DFT results

FeNi6Al (P4/mmm), (112) surface by r²SCAN (remark: on (112), O next to Al and Ni, H to Ni) => energy of dissociatively adsorbed H2O with adjacent fragments, using the r²SCAN functional -1.47 eV